Computed values

HSE gives K3CuSn2Si2 (Pmmn) a volume of the unit cell of 508.5 Å³ and a number of atoms in the cell of 16.
r²SCAN gives ordered Zr0.5Ti1.5Si (Fmm2) a conventional cell volume of 394.6 Å³, a number of atoms in the cell of 24 and a volume per atom of 16.44 Å³.